DFT results

compound  space group  theory  result
TiTaBi2  P4mm  r2SCAN+D4  unit cell volume (4 atoms) 98.64 Å³
MgMoRh6  P4/mmm  DFT-r2SCAN  volume of the conventional unit cell 112.6 Å³; number of atoms in the cell 8